DFT results

Within LDA, gallium(III) nitride (Cmc2_1) is found to have a conventional cell volume of 91.97 Å³, a number of formula units Z of 4 and a volume per atom of 11.50 Å³.
Within SOGGA, ordered In0.6Al0.4P (Cm) is found to have a conventional cell volume (20 atoms) of 462.0 Å³.